Q: What does TASK give for the (001) face of CsO<sub>3</sub> (cesium ozonide) (P2<sub>1</sub>/c) (3.9 Å film) (remark: doubtful: the cells may differ in a second way, such as a distortion that only some of them made, so their differences needn't come from the stated change)?
A: The surface electron affinity is 3.4 eV.

Q: What does LAK give for Ta<sub>2</sub>SiC (P6<sub>3</sub>/mmc) (on the lattice of Zr2SiC)?
A: The density of states within about 0.2 eV of the Fermi level is 0.368 states/eV per atom.

Task: estimate the r2SCAN+U result for V<sub>3</sub>MoO<sub>6</sub> (R3).
Answer: bulk modulus 216 GPa

Q: What does DFT-r2SCAN give for Cs<sub>2</sub>SrZn<sub>2</sub>SeS<sub>3</sub> (Cm)?
A: The electron effective mass is 0.30 m_e.

Task: estimate the r2SCAN+D3(BJ) result for C5H5Cl3Zr (P21/m) (at 1.5 GPa).
Answer: volume 13 Å³/atom

Task: estimate the DFT-r2SCAN result for La<sub>2</sub>PdAg<sub>3</sub> (Pmm2) (remark: elastically unstable).
Answer: density 8.09 g/cm³

Q: What does DFT-r2SCAN give for NbCo<sub>2</sub>B<sub>4</sub> (Immm)?
A: The absorption of a small sphere in water (400 to 700 nm) is 13 μm²/μm³ and the absorption of a small sphere in water (700 to 1350 nm) is 4.5 μm²/μm³.

Q: What does DFT-PBEsol give for La2MnCoSi6 (Amm2)?
A: The lowest optical phonon at the zone centre (negative if imaginary) is 106.3 cm⁻¹.

Task: estimate the r2SCAN+rVV10 result for AlTaWO<sub>7</sub> (P2<sub>1</sub>/c).
Answer: volume 11 Å³/atom

Q: What does r2SCAN+U give for NiSnF<sub>6</sub> (C2/m)?
A: The Neel temperature is 4.0 K, the mean field temperature is 8.0 K, the Curie Weiss temperature is -14 K, the magnon bandwidth is 3.0 meV, the fastest magnon speed is 1.8 km/s and the slowest magnon speed is 0.30 km/s.

Task: estimate the DFT-r2SCAN result for LiGaGe (P63mc).
Answer: absorption of a small sphere in water (400 to 700 nm) 4.4 μm²/μm³ and absorption of a small sphere in water (700 to 1350 nm) 0.94 μm²/μm³

Q: What does DFT-PBEsol give for AgCu<sub>3</sub>In<sub>2</sub> (P3m1)?
A: The volume is 16 Å³/atom.